First-principles data

crystal & space group & theory & result \\
\hline
Rb2KBa2W2O12As & P-1 & r²SCAN & formation enthalpy -2.46 eV/atom \\
SnPdS4 & P2/m & r²SCAN+rVV10 & mean Pd Bader volume 14.1 Å³; mean Sn Bader volume 14.4 Å³; mean S Bader volume 23.8 Å³ \\
InZnAg2Mg & P3m1 & r²SCAN & Ag 4d orbital occupancy per atom 9.8; centre of gravity of the occupied Ag 4d states with respect to the Fermi energy -5.54 eV; Zn 3d orbital occupancy per atom 10; centre of gravity of the occupied Zn 3d states with respect to the Fermi energy -7.46 eV; In 5s orbital occupancy per atom 1.5; centre of gravity of the occupied In 5s states with respect to the Fermi energy -5.67 eV \\
Pt3CaB2 & P6/mmm & SevenNet-l3i5 (machine-learned potential) & volume per atom 14.4 Å3/atom \\